Simulation summary

monoclinic Li₄ZrTiO₆ [C2/m] was studied in r²SCAN, where its crystal density equals 3.92 g cm⁻³, its energy above the convex hull of competing phases equals 19 meV/atom and its cohesive energy of the solid equals 5.71 eV/atom.
Within PBEsol, hexagonal Y₂Ru₃Al [P6₃/mmc] is found to have a crystal density of 8.05 g cm⁻³ and a DOS at the Fermi level of 1.11 per eV per atom.
BiF3 [Fm-3m] was studied in r²SCAN, where its crystal density equals 9.49 g cm⁻³, its energy above the convex hull of competing phases equals 222 meV/atom and its cohesive energy of the solid equals 3.59 eV/atom. When it is measured, the density is 8.3 g/cm³ (cubic, 298 K). When BiF3 (phase not stated) is measured, the cohesive energy is 3.47 eV per atom (heats of formation).
Ba(IO3)2 [C2/c] was studied in PBE, where its crystal density equals 4.55 g cm⁻³ and its cohesive energy of the solid equals 3.63 eV/atom. In experiments on it, the density is 5.23 g/cm³ (293 K).
tetragonal AuAlGeSe₄ [I4̄] was studied in r2SCAN+rVV10, where its crystal density equals 5.96 g cm⁻³, its energy above the convex hull of competing phases equals 38 meV/atom and its cohesive energy of the solid equals 3.66 eV/atom.
pabstite (BaSnSi₃O₉) was studied in r²SCAN, where its crystal density equals 4.12 g cm⁻³, its energy above the convex hull of competing phases equals -28 meV/atom and its cohesive energy of the solid equals 6.10 eV/atom.
Within r2SCAN+rVV10, orthorhombic Cs₂HfP₂ [Ibam] is found to have a crystal density of 4.59 g cm⁻³, an energy above the convex hull of competing phases of -18 meV/atom and a cohesive energy of the solid of 3.94 eV/atom.
orthorhombic KTlTe₃ [Imm2] was studied in r²SCAN, where its crystal density equals 5.76 g cm⁻³, its energy above the convex hull of competing phases equals 7 meV/atom and its cohesive energy of the solid equals 2.49 eV/atom.
tetragonal CaSnN₂ [I4̄2d] (no spin) was studied in r²SCAN, where its crystal density equals 4.91 g cm⁻³ and its cohesive energy of the solid equals 4.29 eV/atom.
Within r²SCAN, orthorhombic LaCoN [Cmcm] is found to have a crystal density of 6.80 g cm⁻³, an energy above the convex hull of competing phases of 229 meV/atom, a cohesive energy of the solid of 5.27 eV/atom and a DOS at the Fermi level of 0.40 per eV per atom.
rhombohedral Sc₄Fe₂PdHg [R3̄m] was studied in r²SCAN, where its crystal density equals 6.93 g cm⁻³, its energy above the convex hull of competing phases equals 189 meV/atom, its cohesive energy of the solid equals 4.01 eV/atom and its DOS at the Fermi level equals 0.71 per eV per atom.
Within r2SCAN+rVV10, tetragonal YOI [P4/nmm] is found to have a crystal density of 5.44 g cm⁻³ and a cohesive energy of the solid of 5.93 eV/atom.
Within r²SCAN, BaCo5Sb3 [Cmcm] (no spin) is found to have a crystal density of 8.29 g cm⁻³, a cohesive energy of the solid of 3.68 eV/atom and a DOS at the Fermi level of 0.88 per eV per atom.
low-cristobalite GaPO₄ was studied in r²SCAN, where its crystal density equals 3.27 g cm⁻³, its energy above the convex hull of competing phases equals 8 meV/atom and its cohesive energy of the solid equals 5.24 eV/atom. Experimentally, GaPO4 (C2221) has a density of 3.26 g/cm³ (orthorhombic (pseudotetragonal), metastable modification, X-ray density).
trigonal LiTaMoO₆ [P31c] was studied in LDA, where its crystal density equals 6.72 g cm⁻³.
Within r²SCAN, tetragonal Ca₂EuSbN [P4/mmm] is found to have a crystal density of 5.15 g cm⁻³, a cohesive energy of the solid of 3.99 eV/atom and a DOS at the Fermi level of 0.386 per eV per atom.